compound & symmetry & theory & remark & result \\
\hline
Mn5Fe2Co3 & P4/mmm, #123 & PBEsol & - & unit cell volume 109.1 Å³; number of formula units Z 1 \\
Zr3FeAl3Si2 & P-62m, #189 & r2SCAN+rVV10 & - & unit cell volume (9 atoms) 147.2 Å³ \\
Ba2Se2S & P-1, #2 & TM & - & unit cell volume 161.6 Å³; number of atoms in the cell 5 \\
zinc-blende ZnO & - & PBE+D3(BJ) & - & unit cell volume 97.01 Å³; number of formula units Z 4 \\
Pt3Pd2Ni3Si4 & Pm, #6 & PBE & - & unit cell volume (Z = 1) 162.4 Å³ \\
CuAu-ordered Ga0.5Al0.5As & P-4m2, #115 & PBEsol & - & unit cell volume 91.26 Å³; number of atoms in the cell 4; volume per atom 22.82 Å³ \\
WC-type RuB & - & r²SCAN & - & unit cell volume 20.10 Å³; number of atoms in the cell 2; volume per atom 10.05 Å³ \\
ScAl2B2N5 & R3m & r²SCAN & - & unit cell volume (hexagonal axes) 280.6 Å³; number of formula units Z 3; volume per atom 9.354 Å³ \\
Ge5Si2C & P3m1 & mBEEF & - & unit cell volume (8 atoms) 153.5 Å³ \\
Sc2Ta3Hg2C4 & R-3m, #166 & r²SCAN & - & unit cell volume (hexagonal axes, 33 atoms) 468.9 Å³ \\
Y2Au2Bi & P4/mbm, #127 & PET-OMat-S (machine-learned potential) & - & unit cell volume 247.8 Å³; number of formula units Z 2; volume per atom 24.78 Å³ \\
Co3NiGe4 & R3, #146 & PBEsol & - & unit cell volume (hexagonal axes) 293.0 Å³; number of formula units Z 3; volume per atom 12.21 Å³ \\
Pb3ZnSeTe3 & Pm, #6 & LDA & - & unit cell volume (8 atoms) 262.5 Å³; volume per atom 32.81 Å³ \\
NaHg2 & P6/mmm, #191 & r²SCAN & - & unit cell volume (3 atoms) 72.87 Å³ \\
CaAg2Se2 & P-3m1, #164 & PET-OMAD-S+D3(BJ) (machine-learned potential) & - & unit cell volume (Z = 1) 105.5 Å³; volume per atom 21.10 Å³ \\
MgZr2O5 & Cmcm & LDA & - & unit cell volume (Z = 4) 420.2 Å³; volume per atom 13.13 Å³ \\
BAlN2 & P3m1, #156 & PET-OMAD-S (machine-learned potential) & - & unit cell volume 97.99 Å³; number of formula units Z 3 \\
Na2Pb7 & P-3m1, #164 & PET-OMAD-S (machine-learned potential) & doubtful: it relaxed to a cell whose proportions differ from the given one's by over 8% & unit cell volume (Z = 1) 300.3 Å³; volume per atom 33.37 Å³ \\
orthorhombic Al2W3O12 & - & HSE06 & - & unit cell volume (Z = 4) 1059 Å³ \\
Sc3CrO6 & R-3 & r²SCAN & - & unit cell volume (hexagonal axes, Z = 6) 680.4 Å³ \\
TaTi2Co8Ni & Pmm2, #25 & MACE-MPA-0 (machine-learned potential) & - & unit cell volume (Z = 1) 142.6 Å³; volume per atom 11.88 Å³ \\
K3V2F9 & P-62c, #190 & PBE+U & - & unit cell volume (28 atoms) 458.4 Å³; volume per atom 16.37 Å³ \\
Ga2AlAs2P & P3m1 & WC & - & unit cell volume (12 atoms) 265.8 Å³ \\
Cu2AgB & R3m & r²SCAN & - & unit cell volume (hexagonal axes) 144.4 Å³; number of formula units Z 3; volume per atom 12.03 Å³ \\
InS & Pnnm, #58 & r2SCAN+D3(BJ) & - & unit cell volume (8 atoms) 190.1 Å³ \\
Ba3ZrTi2O9 & Amm2, #38 & PBEsol & - & unit cell volume (Z = 2) 396.6 Å³ \\
Zr2VGe6 & C222 & HSE06 & - & unit cell volume 300.8 Å³; number of formula units Z 2; volume per atom 16.71 Å³ \\
ScZrH6 & Pm-3, #200 & r²SCAN & - & unit cell volume 55.84 Å³; number of atoms in the cell 8 \\
Li2Ti2CO2 & P-3m1, #164 & r²SCAN & - & unit cell volume (7 atoms) 64.19 Å³ \\
Hf3Sn3N8 & R-3m & PET-OMat-S (machine-learned potential) & - & unit cell volume (hexagonal axes, Z = 3) 567.4 Å³ \\
PtGa & P63/mmc, #194 & r²SCAN & - & unit cell volume 67.44 Å³; number of formula units Z 2 \\
HgZnSSe & P3m1 & r²SCAN & - & unit cell volume 97.45 Å³; number of atoms in the cell 4; volume per atom 24.36 Å³ \\